First-principles data

[PET-OMat-S (machine-learned potential)] trigonal ZnVSrF₆ (space group P312): unit cell volume = 137.0 Å³, number of formula units Z = 1
[LDA] antifluorite Mg2Ge (space group Fm-3m): unit cell volume (Z = 4) = 248.8 Å³
[LDA] In3GaP4 (space group P-4m2): unit cell volume = 188.3 Å³, number of formula units Z = 1
[r2SCAN] rhombohedral BaB₂O₄ (space group R3̄c): unit cell volume (hexagonal axes, 126 atoms) = 1793 Å³
[r2SCAN] tetragonal Ir₃Sc₂Y (space group P4/mmm): unit cell volume (6 atoms) = 106.4 Å³
[PBEsol] rhombohedral Al₂AsSb (space group R3m): unit cell volume (hexagonal axes) = 312.5 Å³, number of formula units Z = 3, volume per atom = 26.04 Å³
[PET-MAD-S 1.6 (machine-learned potential)] bcc Au: unit cell volume = 35.64 Å³, number of atoms in the cell = 2, volume per atom = 17.82 Å³
[r2SCAN] tetragonal Os₄ThBaP₄ (space group P4/mmm): unit cell volume (Z = 1) = 187.4 Å³